Computed values

Crystal; Symmetry; Theory; Remark; Bulk/shear modulus ratio; Compressional wave velocity [km/s]; Transverse elastic wave velocity vt [km/s]; vm [km/s]; Debye temperature (ΘD) [K]; Minimum lattice thermal conductivity [W/m-K]
C2H9NO6P2; P-1; r²SCAN+rVV10; -; 2.50; 4.58; 2.34; 2.62; 379; 1.2
Ga₆Cr₂Hf₃; Pmmn, #59; r2SCAN; metallic, and in good metals electrons carry most of the heat; 1.53; 4.67; 2.76; 3.06; 356; 0.87
Sc₃Y; Imm2, #44; r2SCAN; metallic, and in good metals electrons carry most of the heat; 1.56; 5.26; 3.09; 3.43; 340; 0.71
Mn₁₁FeP₁₂O₄₈; Pm, #6; r²SCAN+U; -; 1.42; 5.17; 3.12; 3.45; 454; 1.2
SnSc₂MnO₆; R3, #146; r²SCAN+U; -; 2.40; 7.36; 3.81; 4.27; 557; 1.6
Ti₂ZrScSb₂; I4mm, #107; r2SCAN; metallic, and in good metals electrons carry most of the heat; 1.92; 5.35; 2.97; 3.30; 357; 0.83
Ga₄La₂O₉; Pbam, #55; r2SCAN; -; 2.20; 5.70; 3.03; 3.38; 427; 1.2
Rh₁₆Zr₆Si₇; Fm3̄m, #225; r2SCAN; metallic, and in good metals electrons carry most of the heat; 2.55; 6.12; 3.10; 3.48; 422; 1.1